DFT results

Formula, Space group, Functional, Result
LaAlO3, P3m1, MACE-MPA-0 (machine-learned potential), cell volume 191.0 Å³; number of atoms in the cell 15
orthorhombic caesium phosphate, Pnma, r²SCAN, cell volume (32 atoms) 699.5 Å³